Computed values

Eliashberg theory (on r2SCAN's linear response, with PBEsol's spin-orbit correction) gives Bi2RuZr6 (P-62m, #189) (spin-orbit: if heavy) a superconducting transition temperature from isotropic Eliashberg theory of 7.5 K, an anisotropic Eliashberg Tc with the r2SCAN functional (incl. SOC correction, if any) of 7.8 K, an electron-phonon coupling constant λ of 1.19, an Allen-Dynes logarithmic average frequency ωln (r2SCAN, any SOC correction included) of 8.3 meV, a r2SCAN electronic specific heat coefficient γ, including any spin-orbit correction of 39.82 mJ/(mol K²) and a clean-limit London penetration depth (r2SCAN, with any spin-orbit correction) of 99 nm.

hybrid DFT (HSE06) predicts that ordered Mg0.75Zn0.25O (010) (Pmmm, #47) (Mg2O2-terminated, with MgZnO2 beneath, from the bulk band edges) has a surface IP of 5.59 eV.

r2SCAN+rVV10 predicts that Sr2ZnAs2 (Cmc21) (at 600 K) has a 3rd-order/2nd-order force ratio in percent for thermal displacements with classical statistics of 25, a percentage of the inverse lifetime of heat-carrying phonons due to four-phonon collisions of 16 and a coherence contribution to lattice thermal conductivity in percent of 28.

HSE06 + SOC predicts that Sr3GeN3 (R-3, #148) has a σ/τ (undoped, 600 K) of 0.0031 ×10¹⁸ per Ω m s and a σ/τ (undoped, 900 K) of 0.070 ×10¹⁸ per Ω m s.

DFT (r2SCAN) predicts that Rh3La4 (R-3m, #166) has a real part of the dielectric function at 633 nm of 1.7 and an imaginary permittivity ε″ at 633 nm of 18.

DFT (r2SCAN) predicts that Al4Pd3MgY2 (P-4m2, #115) has an average QTAIM atomic volume of Y of 16.5 Å^3, an average QTAIM atomic volume of Mg of 6.5 Å^3, an average QTAIM atomic volume of Pd of 31.8 Å^3 and an average QTAIM atomic volume of Al of 14.0 Å^3.

r2SCANh gives Zn2Cd2S3Se (Fmm2, #42) a computed widest gap in the density of states around EF of 2.309 eV and a computed ε(lowest unoccupied) − ε(highest occupied) of 2.309 eV.

DFT (PBEsol) gives MgSrBaB2S6 (Cm, #8) ((100)-plane biaxial strain: +1%) a frequency of the lowest Γ-point optical mode (negative values denote imaginary frequencies) of -56.37 cm-1, an average ε∞ of 5.326 and an orientationally averaged refractive index in the long-wavelength limit of 2.308.